r2SCAN+rVV10 run on CsKMnF2Cl4 in I-4m2 finished: mean electron mass = 1.04 electron masses
DFT-r2SCAN run on NaIn2SbTe2 in I-4m2 finished: mean electron mass = 0.10 electron masses
DFT-r2SCAN run on Ca2Sn in Pnma finished: mean electron mass = 0.29 electron masses
r2SCAN+rVV10 run on Sb2TeSe2 in R3m finished: mean electron mass = 0.38 electron masses
DFT-r2SCAN run on TiSiO4 in F-43m finished: mean electron mass = 3.84 electron masses
r2SCAN+U run on Ca2CoPdO5 in Cmc2_1 finished: mean electron mass = 0.87 electron masses
DFT-r2SCAN run on EuOF in R-3m finished: mean electron mass = 12.00 electron masses
r2SCAN+U+rVV10 run on dittmarite-type NH4CoPO4·H2O finished: mean electron mass = 32.00 electron masses